First-principles data

We ran r²SCAN+rVV10 with HSE06 band edges on Cmc2_1 Rb2S3(110) with a Fm-3m TaN(100) overlayer (remark: this method failed a lab check: a barrier's change between two metals on one substrate) and found that its n-SBH is 0.331 eV and its p-SBH is 2.06 eV.
We ran r²SCAN with HSE06 band edges on AuAl2 on In2AsP(001) (remark: this method failed a lab check: a barrier's change between two contacts on one III–V crystal; this method failed a lab check: a barrier's change between two nitrides or other such compounds on Si or Ge) and found that its n-SBH is -0.33 eV and its p-SBH is 1.08 eV.